First-principles data

Crystal  Space group  Method  Remark  Result
Pb3WN4  R3m  HSE06  -  cell volume (hexagonal axes) 515.0 Å³; number of formula units Z 3; volume per atom 21.46 Å³
Y6NpO12  R-3  r2SCAN+U  -  cell volume (hexagonal axes) 798.6 Å³; number of atoms in the cell 57; volume per atom 14.01 Å³
Cu2SnSb  P-6m2  r2SCAN  -  cell volume 76.07 Å³; number of formula units Z 1
CoGaAl  P42/mmc  AM05  -  cell volume 86.59 Å³; number of formula units Z 2
VHfCN  R3m  PBEsol  -  cell volume (hexagonal axes, Z = 3) 122.4 Å³
Sr3Be3Sb2AsH3  R3  r2SCAN  -  cell volume (hexagonal axes) 656.7 Å³; number of atoms in the cell 36; volume per atom 18.24 Å³
EuCu3O4  Pm-3n  r2SCAN+U  -  cell volume 181.8 Å³; number of formula units Z 2
Li4HCl3  Pm-3m  PET-OMAD-S (machine-learned potential)  -  cell volume (Z = 1) 120.2 Å³; volume per atom 15.03 Å³
Tb2CdO2Cl4  P-3m1  r2SCAN+rVV10  -  cell volume 190.0 Å³; number of atoms in the cell 9
Ca2LaRuO6  P-1  MS-B86bl  not the ground state  cell volume (10 atoms) 142.6 Å³
La2YSb2  P4/mbm  PBEsol  -  cell volume 302.9 Å³; number of formula units Z 2; volume per atom 30.29 Å³
UMoO5  Pcca  r2SCAN+U  -  cell volume 390.9 Å³; number of atoms in the cell 28; volume per atom 13.96 Å³
CoZr4S8  C2/m  r2SCAN  -  cell volume (26 atoms) 532.7 Å³; volume per atom 20.49 Å³
C27H22N2O  P-1  rVV10  -  cell volume (104 atoms) 922.2 Å³
GaMoO2  C2/m  r2SCAN  -  cell volume (160 atoms) 1893 Å³
Cd2Hg2SSe3  P3m1  r2SCAN  -  cell volume 226.6 Å³; number of formula units Z 1
AgLuZn  P-62m  HISS  -  cell volume 181.6 Å³; number of formula units Z 3
Hf6ZrTiPd4  I4mm  HSE03  -  cell volume 459.4 Å³; number of atoms in the cell 24
Al3InN4  Cm  MACE-MPA-0 (machine-learned potential)  -  cell volume 190.1 Å³; number of atoms in the cell 16; volume per atom 11.88 Å³
ZrCd2Al  Fm-3m  AM05  -  cell volume (Z = 4) 314.0 Å³
Zr4Si4Te2SeS  I4mm  r2SCAN  -  cell volume 491.3 Å³; number of atoms in the cell 24
modified spinel Mg2SiO4  -  HSE06  -  cell volume 538.0 Å³; number of atoms in the cell 56
Ti2FeCo  P4/mmm  EAM (force field)  -  cell volume (4 atoms) 56.43 Å³
NbWSSe3  P3m1  PBE+D3(BJ)  -  cell volume (Z = 1) 119.0 Å³